rhombohedral Hg2Cd5S4Se3 [R3m, no. 160]
functional: DFT-HSE06
mass density: 5.806 g/cm³
mean NN distance: 2.585 Å
a-axis lattice constant: 4.249 Å
lattice parameter c: 72.90 Å
Cd-site bond length averaged over the 4 nearest neighbours: 2.604 Å